Calculated properties

Cu2 Fe3 O24 P6 V1 (#1) was studied in r2SCAN+U, where its shear modulus equals 47.0 GPa, its Young's modulus equals 125 GPa, its Poisson ratio equals 0.33, its density equals 3.54 g/cm³, its hydrostatic bulk modulus equals 123 GPa and its universal anisotropy index equals 0.83.
Br6 Cu1 Pd1 (#12) was studied in r2SCAN+rVV10 shifted to the HSE06 gap, where its refractive index at 589 nm (at 38° from a) equals 2.84, its refractive index at 589 nm (along b) equals 3.39 and its refractive index at 589 nm (at 50° from c) equals 4.98.
Within r2SCAN, the neutral Pt vacancy (V_Pt) in Ga1 Pt1 Zr1 (#190) (Wyckoff position 2b (0, 0, 0.25), in the Pt-rich limit) is found to have a formation energy of 3.0 eV.
Within r2SCAN+rVV10, Na2NpBr6 (P42/mnm) is found to have a formation energy of -1.7 eV per atom.